Computed values

Calculations on BaCaMg2Sn2 (space group P-3m1) with r2SCAN meta-GGA yield a C_abs/V of a small sphere in water (400–700 nm) of 12 μm²/μm³ and a C_abs/V of a small sphere in water (700–1350 nm) of 2.6 μm²/μm³.
With r2SCAN meta-GGA, we obtain for W3NiRh4 (space group I4/mmm) a C_abs/V of a small sphere in water (400–700 nm) of 7.5 μm²/μm³ and a C_abs/V of a small sphere in water (700–1350 nm) of 2.9 μm²/μm³.
Calculations on Y2NiN2 (space group I4/mmm) with r2SCAN meta-GGA yield a C_abs/V of a small sphere in water (400–700 nm) of 20 μm²/μm³ and a C_abs/V of a small sphere in water (700–1350 nm) of 12 μm²/μm³.
With r2SCAN meta-GGA, we obtain for Ca3Mg5 (space group Cmmm) a C_abs/V of a small sphere in water (400–700 nm) of 29 μm²/μm³ and a C_abs/V of a small sphere in water (700–1350 nm) of 4.6 μm²/μm³.
With r2SCAN meta-GGA, we obtain for LaNi4Ge2 (space group I4/mcm) a C_abs/V of a small sphere in water (400–700 nm) of 16 μm²/μm³ and a C_abs/V of a small sphere in water (700–1350 nm) of 6.2 μm²/μm³.
Calculations on Ti5NbC6 (space group C2/m) with r2SCAN meta-GGA yield a C_abs/V of a small sphere in water (400–700 nm) of 9.4 μm²/μm³ and a C_abs/V of a small sphere in water (700–1350 nm) of 6.3 μm²/μm³.
Calculations on Mg2Pd4Cu2B (space group I4/mmm) with r2SCAN meta-GGA yield a C_abs/V of a small sphere in water (400–700 nm) of 22 μm²/μm³ and a C_abs/V of a small sphere in water (700–1350 nm) of 5.5 μm²/μm³.
With r2SCAN meta-GGA, we obtain for Dy2Ir3Ge5 (space group Ibam) a C_abs/V of a small sphere in water (400–700 nm) of 12 μm²/μm³ and a C_abs/V of a small sphere in water (700–1350 nm) of 6.3 μm²/μm³.
Calculations on Cu8Zn2Al (space group Immm) with r2SCAN meta-GGA yield a C_abs/V of a small sphere in water (400–700 nm) of 28 μm²/μm³ and a C_abs/V of a small sphere in water (700–1350 nm) of 1.1 μm²/μm³.
With r2SCAN meta-GGA, we obtain for Sc3MgNi4 (space group R-3m) a C_abs/V of a small sphere in water (400–700 nm) of 22 μm²/μm³ and a C_abs/V of a small sphere in water (700–1350 nm) of 7.6 μm²/μm³.
Calculations on ScMoSi (space group Pnma) with r2SCAN meta-GGA yield a C_abs/V of a small sphere in water (400–700 nm) of 12 μm²/μm³ and a C_abs/V of a small sphere in water (700–1350 nm) of 4.2 μm²/μm³.
Calculations on GdIn3 (space group Pm-3m) with r2SCAN meta-GGA yield a C_abs/V of a small sphere in water (400–700 nm) of 14 μm²/μm³ and a C_abs/V of a small sphere in water (700–1350 nm) of 3.5 μm²/μm³.
Calculations on ullmannite-type NiSbSe with r2SCAN meta-GGA yield a C_abs/V of a small sphere in water (400–700 nm) of 10 μm²/μm³ and a C_abs/V of a small sphere in water (700–1350 nm) of 5.2 μm²/μm³.
With r2SCAN meta-GGA, we obtain for ScNbH4 (space group P4/mmm) a C_abs/V of a small sphere in water (400–700 nm) of 20 μm²/μm³ and a C_abs/V of a small sphere in water (700–1350 nm) of 7.9 μm²/μm³.
Calculations on SrPd4Ga8 (space group I4/mmm) with r2SCAN meta-GGA yield a C_abs/V of a small sphere in water (400–700 nm) of 15 μm²/μm³ and a C_abs/V of a small sphere in water (700–1350 nm) of 4.1 μm²/μm³.
With r2SCAN meta-GGA, we obtain for La2MgPt3Sn4 (space group P-4m2) a C_abs/V of a small sphere in water (400–700 nm) of 17 μm²/μm³ and a C_abs/V of a small sphere in water (700–1350 nm) of 8.3 μm²/μm³.